{"compound": "La4Ni3Sn4", "space_group": "R3, No. 146", "method": "r2SCAN", "theoretical density [g/cm^3]": 7.27, "energy relative to competing phases [meV atom⁻¹]": 187, "cohesive energy E_c [eV per atom]": 4.40, "D(E_F) [per eV per atom]": 0.70}
{"compound": "amorphous Ga/Sn-doped In2O3 (17 cation % Ga and 5 cation % Sn)", "method": "r2SCAN", "remark": "a learned potential made the glass", "static dielectric constant": 15.021}